Q: What does r2SCAN+rVV10 give for Cu1 Ru1 Sb6 (C2/m)?
A: The plasma frequency is 2.16 eV, the rms Fermi velocity is 3.44 ×10⁵ m/s, the resistivity times mean free path is 40.7 ×10⁻¹⁶ Ω m², the lowest plasma frequency is 1.79 eV, the highest plasma frequency is 2.58 eV and the resistivity times mean free path along best axis is 30.0 ×10⁻¹⁶ Ω m².